Calculated properties

[DFT (r2SCAN)] CsAcSe2 in P63/mmc: volume of the conventional unit cell (8 atoms) = 311.5 Å³, volume per atom = 38.93 Å³